DFT results

[r²SCAN with HSE06 band edges] ZnBeGe2N4 [I-4, tetragonal], C-on-N substitution, μi fixed by the host's decomposition phases (remark: further charges may be stable): formation energy with Fermi level at valence band top (charge 0) = 2.79 eV, formation energy with Fermi level at valence band top (charge -1) = 4.40 eV
[r²SCAN] Co3Ga2Al [P4/mmm, tetragonal]: absorption of a small sphere in water (400 to 700 nm) = 20 μm²/μm³, absorption of a small sphere in water (700 to 1350 nm) = 6.7 μm²/μm³
[HSE06] Cd5Mg2Te7 [R3m, rhombohedral], -2.4% strain applied along the [0001] axis: theoretical smallest direct gap = 1.811 eV
[r²SCAN+rVV10 with HSE06 band edges] AuSn(10-11) on top of hexagonal cadmium sulfide (10-10) (remark: this method failed a lab check: a barrier's change between two metals on one substrate): electron barrier = 0.72 eV, hole barrier = 1.47 eV
[r²SCAN] Nb4ZnGa [P4/mcc, tetragonal]: permittivity at 633 nm (ε1) = 0.69, permittivity at 633 nm (ε2) = 26
[r²SCAN] PmMgIr [P2_1/m, monoclinic]: plasma energy in r2SCAN = 2.70 eV, resistivity at 300 K of a square wire 8 nm wide in r2SCAN = 43.6 μΩ cm, phonon-limited resistivity at 77 K by Ziman's formula in r2SCAN = 7.09 μΩ cm, Drude lifetime of the electrons at 300 K in r2SCAN = 18.7 fs, rise of the phonon-limited resistivity with temperature at 300 K in r2SCAN = 0.350 % per K, ratio of the highest to the lowest resistivity by direction in r2SCAN = 2.39
[B3LYP+SOC] Li2CdI4 [I-42m, tetragonal]: theoretical smallest direct gap = 3.961 eV, shear modulus (Hill average) = 4.55 GPa, Young's modulus (Hill average) = 11.44 GPa, elastic constant C11 = 10.87 GPa, elastic constant C12 = 4.82 GPa, elastic constant C13 = 6.88 GPa
[BLYP] Mg2RuH6 [Fm-3m]: lowest optical phonon at the zone centre (negative if imaginary) = -383.4 cm⁻¹, mean electronic relative permittivity = 5.033, long-wavelength refractive index (mean over directions) = 2.243, birefringence (extraordinary less ordinary index) = 0.000